First-principles data

Formula	Space group	Functional	Remark	Magnetic moment [μB/formula unit]
rhombohedral arsenic(III) telluride	-	vdW-DF-cx	-	0.00
LaCu₇O₁₂	Im3̄, no. 204	r²SCAN+U	-	0.00
CsSc₈Te₁₀	P3̄, no. 147	DFT (r2SCAN)	the magnetic order is undecided	0.55
Li6Bi7Te14	P2/m	r²SCAN+rVV10	-	0.00
HoGa₃₁O₄₈	P1, no. 1	r²SCANh	4f moments left out	0.00
double perovskite barium lutetium tantalate	-	DFT-PBE	-	0.00
IrCo₅Ni	Cmmm, no. 65	DFT-PBEsol	another spin order may be lower	8.16
CePt2	Fd-3m	r²SCANh	in its own antiferromagnetic order	0.00
TiCo₃	I4/mmm, no. 139	DFT-PBEsol	doubtful	0.56
NaHf₄Tc₃Au₂	P4/mmm, no. 123	DFT (r2SCAN)	-	0.00
Ca2RuC18H18Br6	P-3	r²SCAN+rVV10	-	0.00
CrFe2Ru	I-4m2	DFT (r2SCAN)	doubtful; another spin order may be lower	3.48